SrMg2Pt [Cmcm] was studied in HSE06 hybrid DFT (remark: doubtful: it includes the strain energy of another functional's geometry), where its E_f equals -0.65 eV per atom. Within r2SCAN meta-GGA, K2Zr(OH)6 [R-3] is found to have an E_f of -1.78 eV per atom. Within DFT-LDA, Nb2Pd4InGa [Pmmm] (remark: doubtful: it includes the strain energy of another functional's geometry) is found to have an E_f of -0.42 eV per atom. W6PCl17 [C2] was studied in r2SCAN+U+rVV10, where its E_f equals -0.89 eV per atom. C15H13NO [Cc] was studied in r2SCAN+rVV10, where its E_f equals -0.11 eV per atom. HfTiS4 [Imma] was studied in PET-OMAD-S (machine-learned potential), where its E_f equals -1.46 eV per atom. Within r2SCAN meta-GGA, Pa2CrSi2 [C2/m] is found to have an E_f of -0.43 eV per atom. Within r2SCAN meta-GGA, Y6C2Se3S [C2/m] is found to have an E_f of -1.70 eV per atom. Ba2MnO4 [I4/mmm] was studied in r2SCAN+U, where its E_f equals -2.62 eV per atom. Cs2Tm2HfS6 [C2/m] was studied in r2SCAN+rVV10, where its E_f equals -2.11 eV per atom. HfZrS3Te [P3m1] was studied in HSE06+D3(BJ), where its E_f equals -1.63 eV per atom. SiSbTe3 [R-3] was studied in r2SCAN meta-GGA (remark: doubtful: it includes the strain energy of another functional's geometry), where its E_f equals -0.14 eV per atom. Within r2SCAN meta-GGA, Ti2VSbN [Cmcm] is found to have an E_f of -0.98 eV per atom. Within r2SCAN meta-GGA, Heusler Fe2MnAl [Fm-3m] (NM calculation) is found to have an E_f of 0.32 eV per atom. Rb2NpBr4F2 [C2/m] was studied in r2SCAN+U, where its E_f equals -2.44 eV per atom. tetragonal CsN3 (NM calculation) was studied in r2SCAN meta-GGA, where its E_f equals -0.19 eV per atom. In the lab, CsN3 (I4/mcm) shows a formation enthalpy of -2.4 kcal/mol (298 K). TaMoRu2Si2 [Pmm2] (2/2 superlattice) was studied in mBEEF, where its E_f equals -0.42 eV per atom. Within LAK, Ta3Mo5 [P4mm] (remark: doubtful: it includes the strain energy of another functional's geometry) is found to have an E_f of -0.11 eV per atom. Within r2SCAN meta-GGA, RaReN3 [C2/c] is found to have an E_f of -0.61 eV per atom. TiMn4Sn [F-43m] was studied in r2SCAN meta-GGA, where its E_f equals -0.03 eV per atom. Sr2HgGe [P4/mmm] (P4/mmm atomic arrangement with 67% mixed pairs) was studied in r2SCAN meta-GGA, where its E_f equals -0.59 eV per atom. Within r2SCAN+rVV10, VCr2CoAs3 [C2/m] is found to have an E_f of -0.34 eV per atom. Within r2SCAN meta-GGA, BiInSb2Se6 [Imm2] is found to have an E_f of -0.14 eV per atom. CsTl2IrBr8 [P2/m] was studied in r2SCAN+rVV10, where its E_f equals -0.80 eV per atom. Tl3Fe2Cl8 [P-1] was studied in r2SCAN+U+rVV10, where its E_f equals -1.12 eV per atom. Within r2SCAN meta-GGA, RhCu2Al [P4mm] is found to have an E_f of -0.41 eV per atom. Sc3AlB8 [P6/mmm] was studied in DFT (PBEsol), where its E_f equals -0.70 eV per atom. Within r2SCAN+rVV10, PbSb2O6-type MnSb2O6 is found to have an E_f of -1.71 eV per atom. Within r2SCAN meta-GGA, Sc3Zn2Ga [P-3m1] is found to have an E_f of -0.51 eV per atom. ScHf4Zn5 [P4/mmm] was studied in HSE06 hybrid DFT (remark: doubtful: it includes the strain energy of another functional's geometry), where its E_f equals -0.22 eV per atom. Within r2SCAN+rVV10, C12H20ClN5 [P-1] is found to have an E_f of -0.14 eV per atom. AgInSiSe4 [I-4] was studied in r2SCAN+rVV10, where its E_f equals -0.52 eV per atom.